At the vdW-DF3-opt2 level, Pd5BiSe2 (space group I4/mmm) shows a unit cell volume (16 atoms) of 302.7 Å³. According to r2SCAN+rVV10, sulvanite-type copper vanadium telluride has a unit cell volume (Z = 1) of 199.8 Å³. According to MACE-MPA-0 (machine-learned potential), LiAgO (space group Cmmm) has a unit cell volume of 152.8 Å³ and a number of formula units Z of 4. At the LDA level, hexagonal cadmium selenide shows a unit cell volume of 108.1 Å³, a number of atoms in the cell of 4 and a volume per atom of 27.02 Å³. According to MS1, PdAuNiSn2 (space group P3m1) has a unit cell volume (Z = 1) of 89.89 Å³ and a volume per atom of 17.98 Å³. According to GGA-PBEsol, LiGeP (space group R3m) has a unit cell volume (hexagonal axes, Z = 3) of 204.8 Å³ and a volume per atom of 22.76 Å³. According to GGA-PBEsol, W2RhCo (space group I4/mmm) has a unit cell volume of 109.0 Å³, a number of atoms in the cell of 8 and a volume per atom of 13.63 Å³. At the r²SCAN level, La<sub>2</sub>AgCuO<sub>2</sub>Se<sub>2</sub> (space group P-4m2) shows a unit cell volume of 153.4 Å³, a number of formula units Z of 1 and a volume per atom of 19.17 Å³. According to r²SCAN, Li<sub>2</sub>Ga<sub>2</sub>SiS<sub>6</sub> (space group Cc) has a unit cell volume (44 atoms) of 913.1 Å³. At the r²SCAN level, magnesium zirconium oxide (MgZr<sub>3</sub>O) (space group Pm-3m) shows a unit cell volume (Z = 1) of 91.51 Å³. According to r2SCAN+D3(BJ), Na<sub>4</sub>H<sub>4</sub>TeS<sub>3</sub> (space group Cm) has a unit cell volume of 422.3 Å³, a number of formula units Z of 2 and a volume per atom of 17.59 Å³. At the GGA-PBEsol level, normal spinel magnesium gallate shows a unit cell volume of 585.4 Å³ and a number of formula units Z of 8. According to revTPSS, Al3NAs2 (space group P3m1) has a unit cell volume of 110.4 Å³ and a number of formula units Z of 1. At the r2SCAN+rVV10 level, KLiAgSbS<sub>4</sub> (space group I-4) shows a unit cell volume (Z = 2) of 383.8 Å³ and a volume per atom of 23.99 Å³. At the r2SCAN+rVV10 level, Ti3V3MoCo (space group Fmmm) shows a unit cell volume (64 atoms) of 911.4 Å³. At the r²SCAN level, sodium manganese tin sulfide (Na<sub>2</sub>Mn<sub>2</sub>SnS<sub>6</sub>) (space group C2/m) shows a unit cell volume (22 atoms) of 466.6 Å³ and a volume per atom of 21.21 Å³.